Simulation summary

Compound & Space group & Case & Functional & Remark & Result \\
\hline
Mg$_{2}$RhPd & Fm-3m & V$_\text{Pd}^{0}$, Pd-rich regime & r2SCAN & - & formation energy without structural relaxation 1.99 eV \\
Ni$_2$TmP$_2$ & I4/mmm, tetragonal & neutral P vacancy, P-rich & r2SCAN & - & formation energy without structural relaxation 2.75 eV; change in net magnetisation with 4f moments omitted 0.0 μB \\
Ti$_{4}$Ge$_{3}$Si & P2$_{1}$/m & V$_\text{Ge}^{0}$, Wyckoff 2e, x = 0.84, y = 0.25, z = 0.03, germanium-rich growth conditions & r2SCAN & - & formation energy without structural relaxation 2.51 eV \\
Mg$_{8}$Rh$_{4}$B & Fd-3m & V$_\text{B}^{0}$, B-rich regime & r2SCAN & - & formation energy without structural relaxation 1.40 eV; change in total magnetization 0.0 μB \\
barium zinc pyrophosphate & P-1 & V$_\text{Ba}^{0}$, Ba-rich regime & r2SCAN & - & formation energy without structural relaxation 12.60 eV; change in total magnetization 2 μB \\
ScIr$_{3}$B$_{2}$ & P6/mmm & V$_\text{Ir}^{0}$, Ir-rich regime & r2SCAN & Another defect let the crystal relax to a form that is 3 meV per atom lower, so the crystal may be unstable, though in a metal so small a gain may come from the sampling of k-points & formation energy without structural relaxation 2.76 eV \\